Calculated properties

r²SCAN gives the La-Y-In compound La$_4$Y$_3$In$_4$ [Immm, orthorhombic] a La 5d projected DOS at the Fermi level (states/eV per La atom) of 0.84, a La 4f projected DOS at the Fermi level (states/eV per La atom) of 0.094, an Y 4d projected DOS at the Fermi level (states/eV per Y atom) of 0.92, an In 5s projected DOS at the Fermi level (states/eV per In atom) of 0.021 and an In 5p projected DOS at the Fermi level (states/eV per In atom) of 0.39. r²SCAN gives the Mg-Ru compound Mg$_4$Ru [I4/m, tetragonal] a Ru 4d projected DOS at the Fermi level (states/eV per Ru atom) of 0.80. r²SCAN gives the Mg-Ni-Cu compound Mg$_6$NiCu$_5$ [Immm, orthorhombic] a Ni 3d projected DOS at the Fermi level (states/eV per Ni atom) of 0.58 and a Cu 3d projected DOS at the Fermi level (states/eV per Cu atom) of 0.059. r²SCAN predicts that AgAu$_5$Si (silver gold silicide) [P4/mmm, tetragonal] has an Ag 4d projected DOS at the Fermi level (states/eV per Ag atom) of 0.035, an Au 5d projected DOS at the Fermi level (states/eV per Au atom) of 0.093 and a Si 3p projected DOS at the Fermi level (states/eV per Si atom) of 0.38. r²SCAN gives the Sr-Sc-Mg compound SrSc$_4$Mg$_5$ [P4/mmm, tetragonal] a Sr 4d projected DOS at the Fermi level (states/eV per Sr atom) of 1.11 and a Sc 3d projected DOS at the Fermi level (states/eV per Sc atom) of 1.30. r²SCAN gives Fe2Pd5Au2 [C2/m] a Fe 3d projected DOS at the Fermi level (states/eV per Fe atom) of 0.97, a Pd 4d projected DOS at the Fermi level (states/eV per Pd atom) of 0.35 and an Au 5d projected DOS at the Fermi level (states/eV per Au atom) of 0.13. r²SCAN predicts that Hf$_4$Au$_2$CN [P$\bar{3}$m1, trigonal] has a Hf 5d projected DOS at the Fermi level (states/eV per Hf atom) of 0.78, an Au 5d projected DOS at the Fermi level (states/eV per Au atom) of 0.11, a C 2p projected DOS at the Fermi level (states/eV per C atom) of 0.16 and a N 2p projected DOS at the Fermi level (states/eV per N atom) of 0.089. r²SCAN gives the Mg-Pt-Al compound MgPtAl$_2$ [Cmcm, orthorhombic] a Pt 5d projected DOS at the Fermi level (states/eV per Pt atom) of 0.16 and an Al 3p projected DOS at the Fermi level (states/eV per Al atom) of 0.39.